Computed values

triclinic NaC₆H₃O₄N₂·2H₂O in P-1, No. 2; diffusion Monte Carlo on cohesion (with LDA's fixed nodes); cohesive energy by diffusion Monte Carlo: 4.77 eV per atom